DFT results

Compound & Symmetry & Theory & Result \\
\hline
rhombohedral tin sulfide (SnS) & R3 & r²SCAN+rVV10 & volume of the unit cell (hexagonal axes) 634.3 Å³; number of atoms in the cell 24 \\
orthorhombic Na$_{6}$BP(PO$_{4}$)$_{2}$ & Imm2 & r²SCAN+rVV10 & cell volume (Z = 8) 1971 Å³ \\